DFT results

BaMgGe (P4/nmm), electrons by r2SCAN+SOC (remark: The undoped crystal's own electrons and holes change the coefficient by 10 μV/K or more up to 10²⁰ per cm³ at 300 K, up to 10²⁰ at 600 K and up to 10²⁰ at 900 K, and the second set's often at heavier doping and lower temperature too. Those values, of which some even have their sign reversed, hang on the overlap, and on giving electrons and holes the same relaxation time. r2SCAN can close a real gap. HSE06 gives these bands no gap) → maximum S²σ/τ at room temperature 1.3 ×10¹⁰ W/(m K² s), maximum S²σ/τ at 600 K 6.3 ×10¹⁰ W/(m K² s), maximum S²σ/τ at 900 K 13 ×10¹⁰ W/(m K² s)
AgIn3P2Te2 (P-4m2), CB electrons by r2SCAN+SOC (remark: The undoped crystal's own electrons and holes change the coefficient by 10 μV/K or more up to 10¹⁸ per cm³ at 600 K and up to 10¹⁹ at 900 K, and the second set's often at heavier doping and lower temperature too. Those values hang on the gap, and on giving electrons and holes the same relaxation time. r2SCAN usually makes a gap too narrow. HSE06 gives these bands a gap of 0.60 eV) → maximum S²σ/τ at room temperature 1.0 ×10¹⁰ W/(m K² s), maximum S²σ/τ at 600 K 5.7 ×10¹⁰ W/(m K² s), maximum S²σ/τ at 900 K 15 ×10¹⁰ W/(m K² s)